First-principles data

AgSb (P21/m); MS-PBEl; cell volume V (4 atoms): 87.63 Å³
Al$_{2}$AuPt (P2$_{1}$/c, monoclinic); DFT-PBEsol (remark: doubtful: it relaxed to a cell whose proportions differ from the given one's by over 8%); volume of the unit cell (Z = 4): 259.3 Å³; volume per atom: 16.21 Å³